Simulation summary

[r2SCAN+rVV10] C7H11ClN2O2S (P-1): hole mass mh at 7 degrees from [10−1] = 1.8 m0, hole mass mh at 9° off the b-axis = 10 m0, hole mass mh at 20 degrees from [101] = 16 m0
[r2SCAN+rVV10] P-1 CaGe2O5(10-1) on Pca21 HfO2(100): work of separation = 2.27 J m⁻², minimum interfacial distance = 1.86 angstrom, interfacial dipole energy = -2.02 eV
[r²SCAN] hafnium gallium germanide (Hf4GaGe7) (I-4m2): L* = 80, CIE 1976 a* coordinate = 0.00, CIE b* = 2, colour coordinate C* (CIELAB) = 2
[r²SCAN] K3Na4Si3(BF4)F18 (Imm2): formation enthalpy = -3.35 eV atom⁻¹
[r2SCAN+rVV10 shifted to the HSE06 gap] Ag3InZrTe4 (P-43m): 589 nm absorption coefficient due to k-conserving transitions = 3.9 per μm, maximum theoretical PV efficiency for a 0.5-micrometer-thick absorber (direct absorption only) = 23.3 %
[r²SCAN] strontium zinc arsenide (Sr2Zn2As3) (C2/m), (010) surface, Sr2Zn2As3-terminated, with Sr2Zn2As3 beneath, from the bulk band edges: surface ionization energy = 3.28 eV
[r2SCAN shifted to the HSE06 gap] barium cobalt sulfide (BaCoS2) (P2_1/m): refractive index in the long-wavelength limit = 2.59, optical dielectric constant = 6.70, 589 nm refractive index = 3.15, birefringence in the long-wavelength limit = 0.350, Δn at 589 nm = 0.995, threshold energy for direct absorption of 1 per micrometer = 2.23 eV
[BEEF-vdW] zinc mercury telluride (ZnHg3Te4) (Amm2): lowest zone-center optical phonon frequency (negative if imaginary) = 10.05 cm^-1
[r²SCAN] CaPd2In4 intermetallic (Pnma): average Bader volume of Ca = 14.4 Å3, average Bader volume of Pd = 23.2 Å3, average Bader volume of In = 22.8 Å3
[r²SCAN] Cu2HgS2Te2Zr (C2): calculated min. direct gap = 0.475 eV
[r2SCAN+rVV10 with HSE06 band edges] Pt3Ge (112)/Mg2NF (101) interface (remark: this method failed a lab check: a barrier's change between two metals on one substrate): ΦBn = 1.94 eV, ΦBp = 1.73 eV
[MS2] Ag4CaGe2S8Sr (P222) (remark: doubtful: it includes the strain energy of another functional's geometry): formation enthalpy = -0.75 eV atom⁻¹